DFT results

Compound	Symmetry	Functional	Remark	Result
W2SiC	P4/mmm	r2SCAN	-	cell volume 52.08 Å³; number of formula units Z 1
Ca3K2Si3O10	P-1	r2SCAN	-	cell volume (Z = 2) 490.0 Å³
Au2Cu3	I4/mmm	PET-OMat-S (machine-learned potential)	-	cell volume 142.9 Å³; number of atoms in the cell 10; volume per atom 14.29 Å³
Au2RaCl6	Immm	optB86b-vdW	-	cell volume (Z = 2) 502.1 Å³
BiOF	P3m1	r2SCAN+D3(BJ)	-	cell volume 49.36 Å³; number of atoms in the cell 3
rock-salt RbBr	Fm-3m	r2SCAN	-	cell volume (Z = 4) 332.2 Å³
V2TiC2N	C2	SOGGA11	-	cell volume 112.9 Å³; number of formula units Z 2
Ru2Ge3	P-4c2	MS2	-	cell volume (20 atoms) 299.0 Å³
CuNaTe	P4/nmm	PBE	-	cell volume (Z = 2) 138.7 Å³
PtMnZr	P4/nmm	AM05	not the ground state	cell volume 100.0 Å³; number of formula units Z 2
TiB	Pnma	LDA	-	cell volume (Z = 4) 81.24 Å³; volume per atom 10.16 Å³
Zn6CuCa2	P-3m1	optB88-vdW	-	cell volume 162.2 Å³; number of atoms in the cell 9